Computed values

Within r²SCAN, Ru₂Gd₅O₁₂ (C2/m, #12) is found to have a formation energy of -2.93 eV/atom. Within r²SCAN, Pt₄RhBa₂Sb₃ (P4̄m2, #115) is found to have an EFG Vzz (Ba) of -1.52 ×10²¹ V/m², an EFG asymmetry parameter η at the Ba site of 0.54, an absolute value of eQV_zz/h at the barium nucleus of 8.69 MHz, a position of the highest-frequency peak in the barium NQR spectrum of 4.55 MHz, an EFG Vzz (Rh) of 5.88 ×10²¹ V/m² and an EFG asymmetry parameter η at the Rh site of 0.00. Within LDA, Zr4Ta2NbVGe4 (C2/m) is found to have a DOS within ~0.4 eV of EF of 0.557 states/eV per atom. Zn substituting for Ge in L12 Ni3Ge (Pm-3m) (1 in 8) was studied in BEEF-vdW, where its substitution energy E_sub equals 0.68 eV.